Computed values

1. Rb2PmDySe4 (P2/m): r²SCAN+rVV10 ΔEf -2.0 eV atom⁻¹
2. Li4PbO4 (Cmcm): r2SCAN K0 73 GPa
3. MgScZn (P4/nmm): PBEsol K0 58 GPa
4. RbNpCl2F6 (Immm): r²SCAN+rVV10 splitting between the top valence band and the next same-spin band 0.50 eV, absolute VBM↑–VBM↓ separation 1.49 eV
5. Sn3SiO8 (Cmmm), on the lattice of Sn3GeO8: HISS+SOC calculated minimum direct energy gap 4.302 eV
6. Ca3N2 (P-3m1): HSE06 calculated minimum direct energy gap 3.041 eV [experiment: Ca3N2 (α, anti-bixbyite, Ia-3): band gap 1.55 eV]
7. MgPdZn (Imma): r2SCAN ε″ (interband, 3 eV) 7.7, ε″ (interband, 5 eV) 4.6
8. CsScInTe3 (P2_1/m): r²SCAN+rVV10 unsigned quadrupole coupling constant (QCC) of Sc 5.90 MHz, highest NQR transition frequency for Sc 1.25 MHz, electric field gradient Vzz at In 3.33 ×10²¹ V/m², EFG asymmetry parameter η at the In site 0.66, unsigned quadrupole coupling constant (QCC) of In 62.2 MHz, highest NQR transition frequency for In 9.99 MHz